Compound & Symmetry & Theory & Result \\
\hline
Sc₃TiCo₄ & P4/mmm & r²SCAN & V_zz at the Ti nucleus 1.20 ×10²¹ V/m²; η_Q(Ti) 0.00; Ti quadrupolar coupling constant C_Q (absolute value) 7.15 MHz; position of the highest-frequency peak in the titanium NQR spectrum 1.53 MHz \\
HfZrPt2 & Amm2 & r²SCAN & V_zz at the Zr nucleus 1.19 ×10²¹ V/m²; η_Q(Zr) 0.95 \\
BaEuH₂Br₂ & P4mm & r²SCAN & V_zz at the Ba nucleus 1.28 ×10²¹ V/m²; η_Q(Ba) 0.00; Ba quadrupolar coupling constant C_Q (absolute value) 7.31 MHz; position of the highest-frequency peak in the barium NQR spectrum 3.65 MHz; V_zz at the Eu nucleus 4.65 ×10²¹ V/m²; η_Q(Eu) 0.00 \\
ZrTi2Ru3 & P4/mmm & r²SCAN & V_zz at the Ti nucleus -0.41 ×10²¹ V/m²; η_Q(Ti) 0.00; Ti quadrupolar coupling constant C_Q (absolute value) 2.44 MHz; position of the highest-frequency peak in the titanium NQR spectrum 0.522 MHz \\
BiAl(PO₄)₂ & C2/m & r²SCAN & V_zz at the Bi nucleus -22.1 ×10²¹ V/m²; η_Q(Bi) 0.85; Bi quadrupolar coupling constant C_Q (absolute value) 226 MHz; position of the highest-frequency peak in the bismuth NQR spectrum 35.4 MHz; V_zz at the Al nucleus -2.91 ×10²¹ V/m²; η_Q(Al) 0.02 \\
Y₂V₄Fe₃C₃ & C2/c & r²SCAN & V_zz at the Y nucleus -2.40 ×10²¹ V/m²; η_Q(Y) 0.79 \\
Ca₄MgZnIn₂ & R3̄m & r²SCAN & V_zz at the Mg nucleus -0.13 ×10²¹ V/m²; η_Q(Mg) 0.00; Mg quadrupolar coupling constant C_Q (absolute value) 0.639 MHz; position of the highest-frequency peak in the magnesium NQR spectrum 0.192 MHz; V_zz at the Zn nucleus 0.72 ×10²¹ V/m²; η_Q(Zn) 0.00 \\
YPdCuSi₂ & I4̄m2 & r²SCAN & V_zz at the Y nucleus 1.02 ×10²¹ V/m²; η_Q(Y) 0.00; V_zz at the Pd nucleus -1.43 ×10²¹ V/m²; η_Q(Pd) 0.00; Pd quadrupolar coupling constant C_Q (absolute value) 22.8 MHz; position of the highest-frequency peak in the palladium NQR spectrum 6.84 MHz \\
ZnSiAsP & I2₁2₁2₁ & r²SCAN & V_zz at the Zn nucleus -1.33 ×10²¹ V/m²; η_Q(Zn) 0.88; Zn quadrupolar coupling constant C_Q (absolute value) 3.93 MHz; position of the highest-frequency peak in the zinc NQR spectrum 1.06 MHz; V_zz at the Si nucleus 0.016 ×10²¹ V/m²; η_Q(Si) 0.39 \\
C₁₅H₁₈ClNO₄S & P2₁ & r²SCAN+rVV10 & V_zz at the N nucleus -10.9 ×10²¹ V/m²; η_Q(N) 0.08; N quadrupolar coupling constant C_Q (absolute value) 5.38 MHz; position of the highest-frequency peak in the nitrogen NQR spectrum 4.14 MHz; V_zz at the S nucleus -27.1 ×10²¹ V/m²; η_Q(S) 0.59 \\
Na₂Ni₃Se₄ & Fmmm & r²SCAN & V_zz at the Na nucleus 0.33 ×10²¹ V/m²; η_Q(Na) 0.52; Na quadrupolar coupling constant C_Q (absolute value) 0.820 MHz; position of the highest-frequency peak in the sodium NQR spectrum 0.428 MHz; V_zz at the Se nucleus -4.00 ×10²¹ V/m²; η_Q(Se) 0.13 \\
Cu₆NiGeS₈ & F4̄3m & r²SCAN & V_zz at the Cu nucleus -1.13 ×10²¹ V/m²; η_Q(Cu) 0.19; Cu quadrupolar coupling constant C_Q (absolute value) 6.01 MHz; position of the highest-frequency peak in the copper NQR spectrum 3.02 MHz; V_zz at the Ni nucleus 0.00 ×10²¹ V/m²; V_zz at the Ge nucleus 0.00 ×10²¹ V/m² \\
Y6CrO12 & R-3 & r²SCAN & V_zz at the Y nucleus -14.6 ×10²¹ V/m²; η_Q(Y) 0.36; V_zz at the Cr nucleus 1.48 ×10²¹ V/m²; η_Q(Cr) 0.00; Cr quadrupolar coupling constant C_Q (absolute value) 5.39 MHz; position of the highest-frequency peak in the chromium NQR spectrum 2.69 MHz \\
Tl₂TcI₂Br₄ & C2/m & r²SCAN+rVV10 & V_zz at the Tl nucleus 1.02 ×10²¹ V/m²; η_Q(Tl) 0.15; V_zz at the Tc nucleus 3.20 ×10²¹ V/m²; η_Q(Tc) 0.02; Tc quadrupolar coupling constant C_Q (absolute value) 9.99 MHz; position of the highest-frequency peak in the technetium NQR spectrum 1.67 MHz \\
Y₂NiZnC & P4/mmm & r²SCAN & V_zz at the Y nucleus -15.5 ×10²¹ V/m²; η_Q(Y) 0.25; V_zz at the Ni nucleus -5.19 ×10²¹ V/m²; η_Q(Ni) 0.00; Ni quadrupolar coupling constant C_Q (absolute value) 20.3 MHz; position of the highest-frequency peak in the nickel NQR spectrum 10.2 MHz \\
Nb₄VGe₃ & I4/mcm & r²SCAN & V_zz at the Nb nucleus 1.72 ×10²¹ V/m²; η_Q(Nb) 0.28; Nb quadrupolar coupling constant C_Q (absolute value) 13.3 MHz; position of the highest-frequency peak in the niobium NQR spectrum 2.20 MHz; V_zz at the V nucleus -4.02 ×10²¹ V/m²; η_Q(V) 0.00 \\
Ca₂LaPd & Pnma & r²SCAN & V_zz at the Ca nucleus 1.28 ×10²¹ V/m²; η_Q(Ca) 0.44; Ca quadrupolar coupling constant C_Q (absolute value) 1.26 MHz; position of the highest-frequency peak in the calcium NQR spectrum 0.266 MHz; V_zz at the La nucleus -3.48 ×10²¹ V/m²; η_Q(La) 0.40 \\
Sr4Pd2Al3 & C2/m & r²SCAN & V_zz at the Pd nucleus 5.65 ×10²¹ V/m²; η_Q(Pd) 0.64; Pd quadrupolar coupling constant C_Q (absolute value) 90.1 MHz; position of the highest-frequency peak in the palladium NQR spectrum 25.3 MHz \\
VCr₆Mn₂ & C2/m & r²SCAN & V_zz at the V nucleus 2.24 ×10²¹ V/m²; η_Q(V) 0.10; V quadrupolar coupling constant C_Q (absolute value) 2.82 MHz; position of the highest-frequency peak in the vanadium NQR spectrum 0.604 MHz; V_zz at the Mn nucleus -1.01 ×10²¹ V/m²; η_Q(Mn) 0.44 \\
BaNd2S4 & Pnma & r²SCAN+rVV10 & V_zz at the Ba nucleus -4.19 ×10²¹ V/m²; η_Q(Ba) 0.61; Ba quadrupolar coupling constant C_Q (absolute value) 23.9 MHz; position of the highest-frequency peak in the barium NQR spectrum 12.7 MHz \\
RbKZn₂As₂ & P3̄m1 & r²SCAN+rVV10 & V_zz at the As nucleus -5.84 ×10²¹ V/m²; η_Q(As) 0.00; As quadrupolar coupling constant C_Q (absolute value) 43.9 MHz; position of the highest-frequency peak in the arsenic NQR spectrum 22.0 MHz \\
AgCNH₂S₂ & I4̄2d & r²SCAN & V_zz at the S nucleus 18.6 ×10²¹ V/m²; η_Q(S) 0.41; S quadrupolar coupling constant C_Q (absolute value) 31.2 MHz; position of the highest-frequency peak in the sulfur NQR spectrum 16.0 MHz \\
SC16 CuCl & - & r²SCAN & V_zz at the Cu nucleus 5.06 ×10²¹ V/m²; η_Q(Cu) 0.00; Cu quadrupolar coupling constant C_Q (absolute value) 26.9 MHz; position of the highest-frequency peak in the copper NQR spectrum 13.4 MHz; V_zz at the Cl nucleus -7.28 ×10²¹ V/m²; η_Q(Cl) 0.00 \\
C16H14I2N2 & P21/c & r²SCAN+rVV10 & V_zz at the N nucleus -8.84 ×10²¹ V/m²; η_Q(N) 0.26; N quadrupolar coupling constant C_Q (absolute value) 4.37 MHz; position of the highest-frequency peak in the nitrogen NQR spectrum 3.57 MHz; V_zz at the I nucleus 111 ×10²¹ V/m²; η_Q(I) 0.12 \\
Zn₂P₃Cl & C2/c & r²SCAN & V_zz at the Zn nucleus 6.74 ×10²¹ V/m²; η_Q(Zn) 0.91; Zn quadrupolar coupling constant C_Q (absolute value) 19.9 MHz; position of the highest-frequency peak in the zinc NQR spectrum 5.34 MHz; V_zz at the Cl nucleus -8.46 ×10²¹ V/m²; η_Q(Cl) 0.21 \\
Mg₂Rh₅Ge & Pbam & r²SCAN & V_zz at the Mg nucleus 0.55 ×10²¹ V/m²; η_Q(Mg) 0.72; Mg quadrupolar coupling constant C_Q (absolute value) 2.65 MHz; position of the highest-frequency peak in the magnesium NQR spectrum 0.733 MHz; V_zz at the Ge nucleus 3.89 ×10²¹ V/m²; η_Q(Ge) 0.38 \\
K₂UO₂S₂ & C2/m & r²SCAN & V_zz at the K nucleus 0.33 ×10²¹ V/m²; η_Q(K) 0.90; K quadrupolar coupling constant C_Q (absolute value) 0.488 MHz; position of the highest-frequency peak in the potassium NQR spectrum 0.275 MHz; V_zz at the U nucleus 48.5 ×10²¹ V/m²; η_Q(U) 0.66 \\
Y6WTe2 & P-62m & r²SCAN+rVV10 & V_zz at the W nucleus 12.9 ×10²¹ V/m²; η_Q(W) 0.00; V_zz at the Te nucleus -2.45 ×10²¹ V/m²; η_Q(Te) 0.00 \\
Cs2CaYbP2 & P-4m2 & r²SCAN+rVV10 & V_zz at the Cs nucleus -3.71 ×10²¹ V/m²; η_Q(Cs) 0.09; Cs quadrupolar coupling constant C_Q (absolute value) 0.307 MHz; position of the highest-frequency peak in the cesium NQR spectrum 0.066 MHz; V_zz at the Ca nucleus 2.73 ×10²¹ V/m²; η_Q(Ca) 0.00 \\
Bi₁₂O₁₆(AsO₄) & I23 & r²SCAN & V_zz at the Bi nucleus -57.8 ×10²¹ V/m²; η_Q(Bi) 0.27; Bi quadrupolar coupling constant C_Q (absolute value) 589 MHz; position of the highest-frequency peak in the bismuth NQR spectrum 97.6 MHz; V_zz at the As nucleus 0.00 ×10²¹ V/m² \\
BaCd₂Ge₂ & I4/mmm & r²SCAN & V_zz at the Ba nucleus 4.34 ×10²¹ V/m²; η_Q(Ba) 0.00; Ba quadrupolar coupling constant C_Q (absolute value) 24.8 MHz; position of the highest-frequency peak in the barium NQR spectrum 12.4 MHz; V_zz at the Cd nucleus -3.92 ×10²¹ V/m²; η_Q(Cd) 0.00 \\
LaZn₂In₂ & I4/mmm & r²SCAN & V_zz at the La nucleus 5.96 ×10²¹ V/m²; η_Q(La) 0.00; La quadrupolar coupling constant C_Q (absolute value) 29.7 MHz; position of the highest-frequency peak in the lanthanum NQR spectrum 6.36 MHz; V_zz at the Zn nucleus -1.63 ×10²¹ V/m²; η_Q(Zn) 0.00 \\